{"formula": "Mg3CdS4", "sg": "No. 121", "xc": "PBEsol", "conventional cell volume [Å³]": 368.8, "number of atoms in the cell": 16, "volume per atom [Å³]": 23.05}
{"formula": "lanthanum iron oxide", "sg": "No. 167", "xc": "PBEsol", "conventional cell volume (hexagonal axes) [Å³]": 338.6, "number of atoms in the cell": 30, "volume per atom [Å³]": 11.29}
{"formula": "Cs2BaSrAsSb", "sg": "Pmm2", "xc": "r2SCAN+rVV10", "conventional cell volume [Å³]": 275.7, "number of atoms in the cell": 6, "volume per atom [Å³]": 45.95}
{"formula": "WVLi2O4", "sg": "No. 2", "xc": "r2SCAN", "conventional cell volume [Å³]": 69.03, "number of atoms in the cell": 8, "volume per atom [Å³]": 8.628}